Computed values

crystal & space group & case & theory & remark & result \\
\hline
rock-salt tin monotelluride & - & dilute Sb dopant & r2SCAN+rVV10 & it replaces Te; with a chemical potential of -0.57 eV for the replaced atom & heat of solution from its element 0.10 eV \\
A15 V3Ir & - & - & PBEsol + spin-orbit coupling & - & phonon energy below which half of the resistivity at 77 K lies 23 meV \\
Fm-3m Au(111) on R-3m Bi2Te2Se(0001), fit 2 & - & - & r2SCAN+rVV10 & - & shortest distance across 2.91 Å; interface dipole 0.877 eV \\
BaIrF6 & R-3 & - & HSE06 & - & sizes of the largest moments within atomic spheres (Ir) 0.55 μB \\
Hf2Au8Al & Immm & - & r2SCAN & - & states at Fermi level with spin-orbit coupling 0.28 per eV per atom \\
Cs2TiTe3 & Cmcm, no. 63 & - & r2SCAN+rVV10 & - & electron mass (along c) 0.26 m_e; electron mass (along a) 27 m_e; electron mass (along b) 40 m_e \\
Dy3Zn11 & Immm & - & r2SCAN & - & resistivity times mean free path along worst axis 22.5 ×10⁻¹⁶ Ω m² \\
SrLa3MgAlO8 & Amm2 & (111) surface & r2SCAN & - & surface energy 1.17 J/m² \\
manganese disulphide & R-3m, no. 166 & 2D slab, 2-layer & LDA & - & cleavage energy 0.12 J/m² \\
Sr3Bi2V3O14 & P-1, no. 2 & - & r2SCAN & - & shear modulus 27.1 GPa; Young's modulus 71.0 GPa; Poisson ratio 0.31; density 5.47 g/cm³; hydrostatic bulk modulus 57.9 GPa; universal anisotropy index 2.2 \\
Y3CoAl3Sn2 & P-62m, no. 189 & - & r2SCAN & - & sizes of spin moments (with spin-orbit coupling, Co) 0.32 μB \\
α-ThSi2-type lanthanum disilicide & I41/amd, no. 141 & - & r2SCAN & - & volume 21.9 Å³ per atom \\
Nb6RuAu & Pm-3, no. 200 & - & r2SCAN & - & states at Fermi level with spin-orbit coupling 0.63 per eV per atom \\
Hf4In2CN & P-3m1 & - & r2SCAN & - & mean interband ε2 from 800 to 2500 nm 25 \\
HfO2(100) [Pca21] covered by HfSi(210) [Pnma] & - & - & r2SCAN+rVV10 & - & shortest distance across 2.07 Å; interface dipole -0.42 eV \\
(100) CaZr(AsO4)2 surface & I-4m2, no. 119 & O-terminated, with O and CaZrAs2O4 beneath & r2SCAN & - & theoretical gap at face 3.85 eV \\
magnesium carbodiimide & R-3m, no. 166 & ε_biax = +2% in the (0001) plane, all other strains zero & evGW@r2SCAN & - & theoretical band gap 6.96 eV \\
CuInSe2(110) [I-42d] covered by Nb4O5(100) [P42/nmc] & - & - & r2SCAN+rVV10 & this method failed a lab check: work of separation & work of separation 1.90 J/m² \\
RhSi on Si(001), with segregated Ge & - & - & r2SCAN & - & interface energy 1.36 J/m² \\
orthorhombic Ca3AsN & - & temp. 600 K & r2SCAN & - & frequency below which heat is carried in 100 nm grains (50%) 165 cm-1; frequency below which heat is carried in 100 nm grains (90%) 399 cm-1 \\
Sr2BN2F & Pnma, no. 62 & F vacancy (V_{F}), growth conditions most conducive to defect formation & r2SCAN with HSE06 band edges & - & formation energy with Fermi level at valence band top (charge +1) -1.88 eV; formation energy with Fermi level at valence band top (charge 0) 0.36 eV; formation energy with Fermi level at valence band top (charge -1) 3.92 eV \\
Ag3Zn3Al2 & C2/m & - & r2SCAN & - & states at the Fermi level per eV per atom of its element (Ag 4d) 0.043; states at the Fermi level per eV per atom of its element (Zn 3d) 0.006; states at the Fermi level per eV per atom of its element (Al 3p) 0.25 \\
LaRhIrO6 & P-31c, no. 163 & - & r2SCAN + spin-orbit coupling & - & orbital moments (spins along c, Rh) 0.082 μB; orbital moments (spins along [1 −1 0], Rh) 0.072 μB \\
B3N2As & P3m1, no. 156 & - & MACE-MPA-0 (machine-learned potential) & - & formation energy -0.22 eV per atom \\
HfP2O6F2 & P-3m1, no. 164 & - & r2SCAN+rVV10 and r2SCAN & - & strongest infrared line 1114 cm-1; strongest infrared line's intensity 6801 km/mol; total infrared intensity 9982 km/mol; highest polar longitudinal frequency 1298 cm-1 \\
NiFe2Te2 & Ibam, no. 72 & - & r2SCAN+rVV10 & - & electrons per atom (filled shells, Te 5p) 4.5; band centre from the Fermi level (filled shells, Te 5p) -3.96 eV \\
La2YAl & P4mm, no. 99 & - & r2SCAN & - & mean Bader basin volume (La) 34.1 Å³; mean Bader basin volume (Y) 23.4 Å³; mean Bader basin volume (Al) 33.6 Å³ \\
CaCu & Cmcm, no. 63 & - & r2SCAN & - & field gradient Vzz (Ca) -0.95 ×10²¹ V/m²; field gradient's asymmetry (Ca) 0.41; quadrupole coupling size (Ca) 0.941 MHz; highest NQR line (Ca) 0.198 MHz; field gradient Vzz (Cu) -3.03 ×10²¹ V/m²; field gradient's asymmetry (Cu) 0.88 \\
FeVSe4 & Cm & - & r2SCAN+rVV10 & - & magnetic moment 0.14 μB per atom \\
Cu3AsO4 & P-43m & - & r2SCAN + spin-orbit coupling & The undoped crystal's own electrons and holes change the coefficient by 10 μV/K or more up to 10²¹ per cm³ at 300 K, up to 10²¹ at 600 K and up to 10²¹ at 900 K, and the second set's often at heavier doping and lower temperature too. Those values, of which some even have their sign reversed, hang on the overlap, and on giving electrons and holes the same relaxation time. r2SCAN can close a real gap. HSE06 gives these bands a gap of 0.36 eV & undoped Seebeck coefficient (300 K) 7 μV/K; undoped Seebeck coefficient (600 K) -8 μV/K; undoped Seebeck coefficient (900 K) -24 μV/K \\
Cs2K2TiO4 & I-42m & - & r2SCAN+rVV10 & - & electron effective mass 0.58 electron masses \\
LaNiB & P63/mmc, no. 194 & - & r2SCAN & - & volume 16.6 Å³ per atom \\